With r2SCAN+rVV10, we obtain for C18H10Cl2N2O2 [P-1] an electron density of states mass of 5.0 m_e, an effective density of conduction states at 300 K of 2.8e+20 per cm³, a distance to the next conduction band of 1.43 eV, a hole mass of 2.9 m_e, a hole density of states mass of 2.5 m_e and an effective density of valence states at 300 K of 1e+20 per cm³.

With r2SCAN+rVV10, we obtain for Fr2ReCl6 [Fm-3m] an electron density of states mass of 3.6 m_e, an effective density of conduction states at 300 K of 1.7e+20 per cm³, a distance to the next conduction band of its spin of 0.06 eV, a hole mass of 4.1 m_e, a hole density of states mass of 4.9 m_e and an effective density of valence states at 300 K of 2.7e+20 per cm³.

Calculations on RbMnCl3·2H2O [P-1] with r2SCAN+U yield an electron density of states mass of 0.46 m_e, an effective density of conduction states at 300 K of 7.8e+18 per cm³, a distance to the next conduction band of its spin of 0.11 eV, a hole mass of 37 m_e, a hole density of states mass of 13 m_e and an effective density of valence states at 300 K of 1.2e+21 per cm³.

Calculations on YScO2Te [P21/m] with r2SCAN meta-GGA yield an electron density of states mass of 1.2 m_e, an effective density of conduction states at 300 K of 3.4e+19 per cm³, a distance to the next conduction band of 0.00 eV, a hole mass of 0.54 m_e, a hole density of states mass of 1.4 m_e and an effective density of valence states at 300 K of 4.2e+19 per cm³.

With r2SCAN+rVV10, we obtain for C12H16CdN2O10 [P-1] an electron density of states mass of 7.0 m_e, an effective density of conduction states at 300 K of 4.6e+20 per cm³, a distance to the next conduction band of 0.39 eV, a hole mass of 5.6 m_e, a hole density of states mass of 8.6 m_e and an effective density of valence states at 300 K of 6.3e+20 per cm³.

Calculations on C5H10ClN3 [P21/c] with r2SCAN+rVV10 yield an electron density of states mass of 3.4 m_e, an effective density of conduction states at 300 K of 1.6e+20 per cm³, a distance to the next conduction band of 0.00 eV, a hole mass of 4.1 m_e, a hole density of states mass of 6.1 m_e and an effective density of valence states at 300 K of 3.8e+20 per cm³.

With r2SCAN+U, we obtain for Rb2KCeF6 [P21/c] an electron density of states mass of 39 m_e, an effective density of conduction states at 300 K of 6.1e+21 per cm³, a distance to the next conduction band of its spin of 0.00 eV, a distance to the conduction bottom of the other spin of 0.03 eV, a hole density of states mass of 30 m_e and an effective density of valence states at 300 K of 4.1e+21 per cm³.

Calculations on LiCoTiSe3 [P21/m] with r2SCAN meta-GGA yield an electron density of states mass of 2.1 m_e, an effective density of conduction states at 300 K of 7.8e+19 per cm³, a distance to the next conduction band of its spin of 0.03 eV, a hole mass of 1.4 m_e, a hole density of states mass of 3.1 m_e and an effective density of valence states at 300 K of 1.3e+20 per cm³.

Calculations on C10H10Br6N2O2U [P-1] with r2SCAN+rVV10 yield an electron density of states mass of 27 m_e, an effective density of conduction states at 300 K of 3.6e+21 per cm³, a distance to the next conduction band of 0.13 eV, a hole mass of 11 m_e, a hole density of states mass of 10 m_e and an effective density of valence states at 300 K of 8.4e+20 per cm³.

Calculations on Mg2NiO4 [Imma] with r2SCAN+U yield an electron density of states mass of 2.7 m_e, an effective density of conduction states at 300 K of 1.1e+20 per cm³, a distance to the next conduction band of 0.00 eV, a hole mass of 2.4 m_e, a hole density of states mass of 4.8 m_e and an effective density of valence states at 300 K of 2.6e+20 per cm³.

Calculations on KNa2CuBr4 [Cmcm] with r2SCAN+rVV10 yield an electron density of states mass of 0.35 m_e, an effective density of conduction states at 300 K of 5.2e+18 per cm³, a distance to the next conduction band of 0.65 eV, a hole mass of 3.1 m_e, a hole density of states mass of 7.8 m_e and an effective density of valence states at 300 K of 5.5e+20 per cm³.

With r2SCAN+rVV10, we obtain for Rb2ZnTiS4 [Fddd] an electron density of states mass of 2.5 m_e, an effective density of conduction states at 300 K of 9.7e+19 per cm³, a distance to the next conduction band of 0.00 eV, a hole mass of 2.0 m_e, a hole density of states mass of 2.9 m_e and an effective density of valence states at 300 K of 1.2e+20 per cm³.

With r2SCAN meta-GGA, we obtain for NaMnS2 [Pmn21] an electron density of states mass of 2.9 m_e, an effective density of conduction states at 300 K of 1.3e+20 per cm³, a distance to the next conduction band of its spin of 0.00 eV, a hole mass of 1.1 m_e, a hole density of states mass of 2.9 m_e and an effective density of valence states at 300 K of 1.2e+20 per cm³.

Calculations on CsIrF6 [P-1] with r2SCAN meta-GGA yield an electron density of states mass of 38 m_e, an effective density of conduction states at 300 K of 5.8e+21 per cm³, a distance to the next conduction band of its spin of 0.00 eV, a hole density of states mass of 22 m_e, an effective density of valence states at 300 K of 2.7e+21 per cm³ and a distance to the next valence band of its spin of 0.00 eV.

Calculations on C17H11BCl2F2N2O2 [P-1] with r2SCAN+rVV10 yield an electron density of states mass of 9.0 m_e, an effective density of conduction states at 300 K of 6.8e+20 per cm³, a distance to the next conduction band of 0.01 eV, a hole mass of 28 m_e, a hole density of states mass of 12 m_e and an effective density of valence states at 300 K of 1.1e+21 per cm³.

With r2SCAN+U, we obtain for Na2TlMoF6 [P21/c] an electron density of states mass of 0.64 m_e, an effective density of conduction states at 300 K of 1.3e+19 per cm³, a distance to the next conduction band of its spin of 0.03 eV, a distance to the conduction bottom of the other spin of 0.09 eV, a hole mass of 4.6 m_e and a hole density of states mass of 4.6 m_e.

Calculations on Cs2NaPu3O12 [R-3m] with r2SCAN meta-GGA yield an electron density of states mass of 3.2 m_e, an effective density of conduction states at 300 K of 1.5e+20 per cm³, a distance to the next conduction band of its spin of 0.23 eV, a distance to the conduction bottom of the other spin of 0.05 eV, a hole mass of 7.1 m_e and a hole density of states mass of 4.8 m_e.

Calculations on CsPaTeO6 [Imma] with r2SCAN meta-GGA yield an electron density of states mass of 2.0 m_e, an effective density of conduction states at 300 K of 7e+19 per cm³, a distance to the next conduction band of 0.53 eV, a hole mass of 3.0 m_e, a hole density of states mass of 2.5 m_e and an effective density of valence states at 300 K of 1e+20 per cm³.

Calculations on Mg3FeO4 [P21/m] with r2SCAN+U yield an electron density of states mass of 12 m_e, an effective density of conduction states at 300 K of 1e+21 per cm³, a distance to the next conduction band of its spin of 0.01 eV, a hole mass of 5.0 m_e, a hole density of states mass of 12 m_e and an effective density of valence states at 300 K of 1.1e+21 per cm³.

With r2SCAN+U, we obtain for PbFePuO5 [C2/c] an electron density of states mass of 23 m_e, an effective density of conduction states at 300 K of 2.7e+21 per cm³, a distance to the next conduction band of its spin of 0.00 eV, a hole mass of 7.6 m_e, a hole density of states mass of 10 m_e and an effective density of valence states at 300 K of 8.2e+20 per cm³.

Calculations on RbZnBP2O8 [P-1] with r2SCAN meta-GGA yield an electron density of states mass of 0.56 m_e, an effective density of conduction states at 300 K of 1.1e+19 per cm³, a distance to the next conduction band of 2.05 eV, a hole mass of 20 m_e, a hole density of states mass of 17 m_e and an effective density of valence states at 300 K of 1.8e+21 per cm³.

Calculations on BaMnAlF7 [C2/c] with r2SCAN+U yield an electron density of states mass of 0.38 m_e, an effective density of conduction states at 300 K of 5.9e+18 per cm³, a distance to the next conduction band of its spin of 0.24 eV, a distance to the conduction bottom of the other spin of 0.05 eV, a hole density of states mass of 15 m_e and an effective density of valence states at 300 K of 1.4e+21 per cm³.

With r2SCAN+U, we obtain for MgV5O12 [P1] an electron density of states mass of 3.6 m_e, an effective density of conduction states at 300 K of 1.7e+20 per cm³, a distance to the next conduction band of its spin of 0.09 eV, a distance to the conduction bottom of the other spin of 0.27 eV, a hole mass of 6.7 m_e and a hole density of states mass of 6.1 m_e.

With r2SCAN+rVV10, we obtain for BN [P63/mmc] an electron density of states mass of 1.6 m_e, an effective density of conduction states at 300 K of 5.1e+19 per cm³, a distance to the next conduction band of 1.89 eV, a hole mass of 0.89 m_e, a hole density of states mass of 1.5 m_e and an effective density of valence states at 300 K of 4.5e+19 per cm³.